Calculated properties

formula & symmetry & system & theory & remark & result \\
\hline
B2Ir5Y3 & P4/mbm & - & DFT-r2SCAN & - & unscreened free-carrier plasma energy ħω_p 3.16 eV; smallest principal value of unscreened ħω_p 2.67 eV; lowest plasmon frequency 13.12 eV; localised surface plasmon Q factor (−ε1/ε2) for 633 nm light 0.04; total solar absorptance of an opaque surface 44 %; daylight transmittance of a 10 nm film 25 % \\
amorphous O66.67Hf16.67Si16.67 & - & Co replacing Si (Co_Si) & DFT-HSE06 & this method missed its lab check; a learned potential made the glass & std. dev. over sites, vertical level vs. VBM, +1 → 0 0.61 eV; std. dev. over sites, vertical level vs. VBM, 0 → -1 0.36 eV; std. dev. over sites, vertical level vs. VBM, -1 → 0 0.39 eV; std. dev. over sites, vertical level vs. VBM, -1 → -2 0.64 eV; std. dev. over sites, vertical level vs. VBM, -2 → -1 0.45 eV; std. dev. over sites, vertical level vs. VBM, -3 → -2 0.36 eV \\
Mo3Rh on amorphous ZrO2 & - & - & r2SCAN with HSE06 band edges & a learned potential made the glass; doubtful & Schottky barrier height for holes 3.711 eV \\
Ag2O4SiZn & Pc & - & Boltzmann equation in r2SCAN & - & average phonon broadening relative to mode frequency at 300 K from the BTE with the r2SCAN functional 8.47 % \\